Computed values

Substitutional Si on the vanadium site in copper vanadium selenide (Cu₃VSe₄) (P-43m) was studied in r2SCAN with HSE06 band edges (remark: further charges may be stable), where its number of unpaired electrons in the 0 charge state equals 1 and its number of unpaired electrons in the -1 charge state equals 0.00.

Substitutional Ce on the Cd site in CdSiAsP (I2₁2₁2₁) was studied in r2SCAN with HSE06 band edges, where its number of unpaired electrons in the +1 charge state equals 1.

Interstitial P in GaAl3P4 (P-43m) was studied in r2SCAN with HSE06 band edges, where its number of unpaired electrons in the +3 charge state equals 0.00, its number of unpaired electrons in the +1 charge state equals 0.00, its number of unpaired electrons in the 0 charge state equals 1 and its number of unpaired electrons in the -1 charge state equals 0.00.

Within r2SCAN with HSE06 band edges, substitutional N on the O site in beta-yttrium disilicate (C2/m) (Wyckoff site 2c, atomic coordinates 0, 0, 0.5) is found to have a number of unpaired electrons in the +1 charge state of 2, a number of unpaired electrons in the 0 charge state of 1 and a number of unpaired electrons in the -1 charge state of 0.00.

Substitutional La on the Ca site in CaCuSF (P4/nmm) was studied in r2SCAN with HSE06 band edges (remark: further charges may be stable), where its number of unpaired electrons in the +1 charge state equals 0.00 and its number of unpaired electrons in the 0 charge state equals 1.

Substitutional Mn on the In site in ordered In₀.₇₅Al₀.₂₅P (P-43m) was studied in r2SCAN with HSE06 band edges, where its number of unpaired electrons in the +1 charge state equals 3, its number of unpaired electrons in the 0 charge state equals 4 and its number of unpaired electrons in the -1 charge state equals 5.

Within r2SCAN with HSE06 band edges, In on Cu's site in Cu2InAlSe4 (I-42m) (remark: further charges may be stable) is found to have a number of unpaired electrons in the +2 charge state of 0.00 and a number of unpaired electrons in the +1 charge state of 1.

Within r2SCAN with HSE06 band edges, a missing As atom in alpha-bismuth arsenate is found to have a number of unpaired electrons in the +3 charge state of 4, a number of unpaired electrons in the +2 charge state of 1, a number of unpaired electrons in the +1 charge state of 0.00, a number of unpaired electrons in the -1 charge state of 2 and a number of unpaired electrons in the -5 charge state of 0.00.